{"compound": "hexagonal Pr₂Ni₁₂As₇", "space_group": "P6̄, No. 174", "method": "DFT-r2SCAN", "bare plasma frequency ωpl [eV]": 2.08, "root-mean-square Fermi velocity [×10⁵ m/s]": 2.36, "bulk resistivity × electron mean free path [×10⁻¹⁶ Ω m²]": 29.0, "minimum plasma frequency [eV]": 1.44, "largest principal value of ωp [eV]": 2.98, "ρλ along the most favorable axis [×10⁻¹⁶ Ω m²]": 14.8}
{"compound": "hexagonal Cu₃Ga₂CrO₆", "space_group": "P6₃/mcm, No. 193", "method": "r2SCAN+U", "ΔEf [eV/atom]": -1.65}
{"compound": "tetragonal LiCuGa₂Se₄", "space_group": "I4̄2m, No. 121", "method": "DFT-PBEsol", "lowest zone-centre optic mode frequency (negative when imaginary) [1/cm]": 66.22}
{"compound": "orthorhombic Ba₃MgZn", "space_group": "Cmcm, No. 63", "method": "DFT-r2SCAN", "Zn quadrupolar coupling magnitude [MHz]": 2.17, "highest nuclear quadrupole resonance frequency of zinc [MHz]": 0.647}
{"compound": "tetragonal ordered Mg₀.₅Cd₀.₅Te", "space_group": "I4̄2d, No. 122", "system": "substitutional Al on the Mg site (Al_Mg)", "method": "DFT-HSE06", "donor level (+/0) above Ev [eV]": 2.42, "donor level (+/0) below Ec [eV]": 0.03}
{"compound": "tetragonal Ag₅ZnF₈", "space_group": "I4̄, No. 82", "method": "DFT-r2SCAN", "onset of opposite-spin states below the top of the valence band [eV]": 0.27, "opposite-spin conduction band edge above the CBM [eV]": 0.71}
{"compound": "orthorhombic GeVO₄", "space_group": "Cmmm, No. 65", "method": "r2SCAN+U", "Pugh ratio (K/G)": 1.79, "vl [km/s]": 9.17, "transverse elastic wave velocity vt [km/s]": 5.19, "average elastic wave velocity vm [km/s]": 5.77, "TD [K]": 809, "amorphous limit of the lattice thermal conductivity [W/(m·K)]": 2.4}
{"compound": "LaCo2PbSi", "space_group": "I4mm", "method": "r2SCAN+rVV10", "calculated VBM–CBM gap [eV]": 0.00}